Simulation summary

Task: estimate the r²SCAN+rVV10 result for triclinic C₇H₆N₆O₂ [P1̄].
Answer: ratio of bulk to shear moduli (K/G) 3.03, compressional wave velocity 3.95 km/s, shear sound velocity 1.89 km/s, mean sound velocity vm 2.13 km/s, Debye temp. 296 K and minimum lattice contribution to the thermal conductivity 0.94 W/m·K

Task: estimate the r²SCAN with HSE06 band edges result for an iron-on-magnesium substitution (FeMg) in orthorhombic Mg₃Cs₄H₁₀ [Cmce] (Wyckoff position 4a (0, 0, 0)) (remark: further charges may be stable).
Answer: number of unpaired spins in charge state +1 1 and number of unpaired spins in charge state 0 0.00

Q: What does HSE06 give for monoclinic RbCs₂Ge₂Br₇ [C2/m]?
A: The theoretical energy band gap is 1.8 eV.

Q: What does r2SCAN give for tetragonal SnGa₁₂Mg₃ [P4/mmm]?
A: The N(EF) with SOC is 0.35 per eV per atom.

Q: What does r2SCAN give for orthorhombic RhAgGeS₄ [Imma] (calculated at 300 K)?
A: The frequency below which phonons contribute 50% of κL is 42 cm^-1 and the frequency below which phonons contribute 90% of κL is 146 cm^-1.

Q: What does r²SCAN+U give for monoclinic sodium manganese orthosilicate [Pc] (calculated at 300 K)?
A: The lattice thermal conductivity (κl) along [100] is 4.9 W/m·K, the b-axis lattice thermal conductivity is 3.9 W/m·K and the phonon thermal conductivity parallel to c is 5.2 W/m·K.

Q: What does r²SCAN+rVV10 give for trigonal YCa₂Se₃ [P3̄m1]?
A: The density of states at the Fermi level is 0.23 per eV per atom.

Task: estimate the Eliashberg theory (on r²SCAN's linear response, with PBEsol's spin-orbit correction) result for orthorhombic AgPt₃Sr₄ [Pmm2].
Answer: r2SCAN electronic specific heat coefficient γ, including any spin-orbit correction 5.74 mJ/(mol K²), anisotropic Eliashberg Tc with the r2SCAN functional (incl. SOC correction, if any) 0.0 K, electron-phonon coupling constant λ 0.125, superconducting critical temperature Tc (isotropic Migdal–Eliashberg, r2SCAN, with any spin–orbit coupling correction) 0.0 K, product λ⟨ω²⟩ of EPC constant and mean square phonon frequency in r2SCAN, with any SOC correction 14 meV² and ωln 8.9 meV

Q: What does HSE06 give for a nitrogen vacancy (VN) in orthorhombic Ca₃AsN (remark: further charges may be stable)?
A: The ε(1+/2+) − Ev is 0.81 eV, the Ec − ε(1+/2+) is 0.89 eV, the ε(0/1+) − Ev is 1.70 eV and the Ec − ε(0/1+) is 0.00 eV.

Task: estimate the r2SCAN result for CrCo2GaC [P4/mmm].
Answer: Cr magnetic moment 1.61 μ_B, Co magnetic moment 0.96 μ_B, Ga magnetic moment -0.09 μ_B and C magnetic moment -0.10 μ_B

Task: estimate the r²SCAN+rVV10 result for a film of I4/mmm In(110) on I4₁/amd LuVO₄(110).
Answer: shortest nearest-neighbor distance across the interface 2.38 Å and interface dipole Δ -0.74 eV

Q: What does r2SCAN give for tetragonal Ga₄Pt₃Ca₂Si [P4̄m2]?
A: The ρλ along the worst axis is 40.3 ×10⁻¹⁶ Ω m².

Q: What does r2SCAN give for La3YAg4 [P4/mmm]?
A: The Im ε_inter at ħω = 0.5 eV is 44, the Im ε_inter at ħω = 0.75 eV is 34, the Im ε_inter at ħω = 1 eV is 26, the Im ε_inter at ħω = 1.25 eV is 19, the Im ε_inter at ħω = 1.5 eV is 14 and the Im ε_inter at ħω = 2 eV is 9.4.

Task: estimate the r²SCAN+rVV10 result for orthorhombic Cu₂Sc₇Te₂ [Imm2] (remark: the magnetic order is undecided).
Answer: magnetization M 0.2 μ_B/atom

Q: What does r2SCAN give for orthorhombic Cu₂PtSc [Pmmn]?
A: The lowest principal value of ρe-ph at 300 K from the r2SCAN functional is 14.02 micro-ohm cm, the r2SCAN electrical resistivity anisotropy ratio (max/min) is 1.64, the r2SCAN electron-phonon resistivity at 77 K in the Ziman approximation is 2.81 micro-ohm cm, the temperature coefficient of the phonon-limited resistivity at 300 K in r2SCAN is 0.358 % per K, the Drude relaxation time at 300 K (r2SCAN) is 13.9 fs and the unscreened plasma frequency ωp from the r²SCAN functional is 4.67 eV.

Task: estimate the r²SCAN+rVV10 result for rhombohedral Pt₄BiTe₈ [R3̄m].
Answer: ρλ along the worst axis 37.7 ×10⁻¹⁶ Ω m²